| Compound | Symmetry | System | Method | Remark | Result | experiment |
|---|---|---|---|---|---|---|
| Cu₇MgRh₆O₁₄ | R3̄ | double counting: following, bands: pbesol, kelvin: 600 | PBEsol+DMFT at 600 K with no U on the anions | - | magnetic-ion share of the DMFT DOS at the gap edge where that share is smaller (0 if gapless or if a wide band sets the gap) 0.00 % | - |
| Ba₂₉MoO₃₂ | Cmmm | - | r²SCAN | - | shear modulus 32 GPa; Young's modulus E 82 GPa | - |
| Hf3ZrO8 | P-1 | Cl on O's site, site 2i at 0.43 0.35 0.83 | r2SCAN with HSE06 band edges | further charges may be stable | ZPL for capture of a valence-band hole (initial charge state 0) 4.61 eV; relaxation energy for hole capture in charge state 0 0.82 eV; average phonon energy for hole capture in charge state 0 69 meV; lower bound on the Huang–Rhys factor S for hole capture in charge state 0 11.9; classical hole capture barrier (q = 0) 4.36 eV; vertical emission energy for radiative hole capture by the 0 state 3.79 eV | - |
| hexagonal V₂AlC (0001) deposited on tetragonal FeGa₃ (111) | - | - | r2SCAN+rVV10 | this method failed a lab check: work of separation | interface separation energy 3.96 J m-2 | - |
| KClF6 | R-3 | - | r²SCAN | - | K0 20 GPa | - |
| fluckite (CaMn(HAsO₄)₂·2H₂O) | - | - | r2SCAN+U+rVV10 | - | elastic constant C24 1.4 GPa; elastic constant C25 -3.6 GPa; elastic constant C26 -12.0 GPa; elastic constant C34 -1.6 GPa; elastic constant C35 4.9 GPa; elastic constant C36 -5.1 GPa | - |
| OsTlBr₆ | R3̄m | -1.5% uniaxial strain along [11-20] | HSE | - | largest single-site spin moment (m_max) 2.117 μB | - |
| zincblende silicon carbide | - | wavelength: 589 | HSE06 with independent particles, at long wavelengths | - | long-wavelength refractive index (HSE06-IPA) 2.44; long-wavelength birefringence in the independent-particle approximation with HSE06 bands 0.000 | refractive index 2.65 (cubic, at 589 nm); SiC (phase not stated): size of the birefringence 0.043 (visible) |